Crystal, Space group, expt., Method, Result
Ca2Pt2Cu, #71, -, r2SCAN, G 37.7 GPa; Young's modulus E 99.5 GPa; Poisson's ratio 0.32; D_calc 8.74 g/cm³; bulk modulus (K) 89.8 GPa; universal anisotropy index A^U 0.64
W3Si4, I4/mmm, -, r2SCAN, G 192 GPa; Young's modulus E 458 GPa
Ag5BS4, #59, -, r2SCAN, G 17.6 GPa; Young's modulus E 48.3 GPa; Poisson's ratio 0.37; D_calc 6.10 g/cm³; bulk modulus (K) 59.6 GPa; universal anisotropy index A^U 0.70
scheelite-type NH4TcO4, -, density 2.73 g/cm³, r²SCAN+rVV10, G 10.7 GPa; Young's modulus E 28.5 GPa; Poisson's ratio 0.33; D_calc 2.85 g/cm³; bulk modulus (K) 27.0 GPa; universal anisotropy index A^U 0.96
MgNiMnO4, Cmmm, -, r²SCAN+U, G 89 GPa; Young's modulus E 222 GPa
Ti6Ir5Zn, C2/m, -, r2SCAN, G 75.8 GPa; Young's modulus E 204 GPa; Poisson's ratio 0.34; D_calc 12.2 g/cm³; bulk modulus (K) 217 GPa; universal anisotropy index A^U 0.58
Cr3Sb(PO4)6, P1, -, r²SCAN+U, G 47.3 GPa; Young's modulus E 114 GPa; Poisson's ratio 0.21; D_calc 3.33 g/cm³; bulk modulus (K) 65.7 GPa; universal anisotropy index A^U 0.46
MgNi11, #12, -, r2SCAN, G 95.9 GPa; Young's modulus E 247 GPa; Poisson's ratio 0.29; D_calc 8.53 g/cm³; bulk modulus (K) 192 GPa; universal anisotropy index A^U 0.97